crystal	space group	method	result
Fe$_4$Ni$_{15}$Sn	P4/mmm	r2SCAN	average Fe Bader charge 0.53 e; average Ni Bader charge -0.18 e; average Sn Bader charge 0.55 e
Ca2Pd4GaGe3	P-4m2	r2SCAN	average Ca Bader charge 1.44 e; average Pd Bader charge -0.77 e; average Ga Bader charge 0.30 e; average Ge Bader charge -0.03 e
Ra$_3$Sc$_2$O$_5$F$_2$	I4/mmm	r2SCAN	average Ra Bader charge 1.61 e; average Sc Bader charge 2.06 e; average O Bader charge -1.43 e; average F Bader charge -0.89 e
NbV2Mo6	P-1	r2SCAN	average Nb Bader charge 0.36 e; average V Bader charge 0.54 e; average Mo Bader charge -0.24 e
Li7Mg	Fm-3m	r2SCAN	average Li Bader charge 0.83 e; average Mg Bader charge -5.82 e
Rb$_8$Ni$_3$O$_8$	C2/m	r²SCAN+U	average Rb Bader charge 0.83 e; average Ni Bader charge 0.99 e; average O Bader charge -1.20 e
Y$_6$BiSb$_2$Te$_3$	C2/m	r²SCAN+rVV10	average Y Bader charge 1.69 e; average Bi Bader charge -1.77 e; average Sb Bader charge -1.90 e; average Te Bader charge -1.52 e
K$_2$SnF$_6$	P4$_2$/mnm	r2SCAN	average K Bader charge 0.92 e; average Sn Bader charge 2.84 e; average F Bader charge -0.78 e
Al$_2$CO	P$\bar{4}$m2	r2SCAN	average Al Bader charge 2.43 e; average C Bader charge -3.05 e; average O Bader charge -1.81 e
LaCuNb$_2$O$_7$Br	P4/mmm	r²SCAN+U	average La Bader charge 2.20 e; average Cu Bader charge 1.15 e; average Nb Bader charge 2.87 e; average O Bader charge -1.22 e; average Br Bader charge -0.53 e
Rh$_3$Bi$_2$Te$_2$	P2$_1$/c	r2SCAN	average Rh Bader charge -0.36 e; average Bi Bader charge 0.46 e; average Te Bader charge 0.08 e
MgZr$_2$Ru$_5$B$_2$	P4/mbm	r2SCAN	average Mg Bader charge 1.56 e; average Zr Bader charge 1.68 e; average Ru Bader charge -0.85 e; average B Bader charge -0.34 e